Calculated properties

compound & space group & theory & result \\
\hline
SnS₂ & Ibam, No. 72 & PET-OMAD-S+D3(BJ) (machine-learned potential) & unit-cell volume 312.5 Å³; number of formula units Z 4 \\
Mn₂SnSe₄ & I4̄2m, No. 121 & LDA & volume of the conventional unit cell (Z = 2) 330.7 Å³; volume per atom 23.62 Å³ \\